Q: What does r2SCAN give for CsAgFeF6 [C2/c]?
A: The unit cell volume is 614.9 Å³ and the number of atoms in the cell is 36.

Q: What does PET-MAD-S 1.6 (machine-learned potential) give for K4Cd4As2BiSb [I4mm]?
A: The unit cell volume is 722.4 Å³ and the number of formula units Z is 2.

Q: What does PET-OMat-S (machine-learned potential) give for BaTe3 [P-421m]?
A: The unit cell volume is 286.0 Å³, the number of atoms in the cell is 8 and the volume per atom is 35.75 Å³.

Task: estimate the PET-MAD-S 1.6 (machine-learned potential) result for Y2Pd3AuZn10 [Cm].
Answer: unit cell volume (Z = 2) 547.2 Å³

Task: estimate the rigid-ion Morse (force field) result for Mg2ZrTiO6 [P4/mmm].
Answer: unit cell volume 125.5 Å³ and number of formula units Z 1

Q: What does HSE06 give for ZrNH [F-43m]?
A: The unit cell volume is 124.1 Å³ and the number of atoms in the cell is 12.

Task: estimate the PET-MAD-S 1.6 (machine-learned potential) result for CdScRhPt [F-43m].
Answer: unit cell volume 267.5 Å³, number of formula units Z 4 and volume per atom 16.72 Å³

Q: What does r2SCAN+rVV10 give for Sr2SnSeS3 [Ama2]?
A: The unit cell volume (28 atoms) is 775.3 Å³.

Task: estimate the r2SCAN result for Au3Ag4Ni2In3 [P3m1].
Answer: unit cell volume 211.3 Å³ and number of atoms in the cell 12

Q: What does PBEsol give for Fe2HfF8 [I-42m]?
A: The unit cell volume is 255.9 Å³ and the number of atoms in the cell is 22.

Q: What does r2SCAN give for CaMg2Sb2 [P-3m1]?
A: The unit cell volume (5 atoms) is 142.3 Å³ and the volume per atom is 28.47 Å³.

Q: What does SevenNet-0 (machine-learned potential) give for CdZn4O5 [I-4m2]?
A: The unit cell volume is 264.9 Å³, the number of formula units Z is 2 and the volume per atom is 13.25 Å³.